Q: What does r2SCAN+rVV10 give for CrVS4 (C2)?
A: The χ (monolayer) is 5.74 eV, the net magnetic moment of the monolayer is 3 μB per formula unit, the geometric thickness of one layer (without vdW radii) is 2.86 Å, the layer strain upon isolation from the bulk is 0.0 %, the interlayer distance in the bulk crystal is 5.85 Å and the shortest distance between atoms in adjacent layers is 3.55 Å.